Simulation summary

r²SCAN+rVV10 run on tetragonal BaSe3(101) deposited on InSe(0001) [P-6m2], coincidence cell 2 finished: work of separation (WoS) = 0.279 J m-2, shortest film–substrate distance = 3.09 angstrom, interfacial dipole shift = -0.109 eV
r²SCAN+rVV10 run on bilayer CrCl3 finished: reversible work of separation per unit interface area = 0.197 J m-2, interfacial shear stiffness = 10.6 GPa/nm, van der Waals gap (nucleus to nucleus) = 3.102 angstrom
r²SCAN+rVV10 run on Fm-3m TiN(100) on Fd-3m YRh2(110) finished: work of separation (WoS) = 2.41 J m-2, shortest film–substrate distance = 2.07 angstrom, work function of TiN minus that of YRh2 = -1.35 eV
r²SCAN+rVV10 run on R-3m NaHF2(01-12) on R-3c Al2O3(01-12) finished: work of separation (WoS) = 1.11 J m-2, shortest film–substrate distance = 1.90 angstrom, interfacial dipole shift = -2.73 eV